Simulation summary

Crystal & Space group & Method & Magnetic moment [μB per formula unit] \\
\hline
LiAg$_2$O$_2$ & P2/m & r²SCAN & 0.00 \\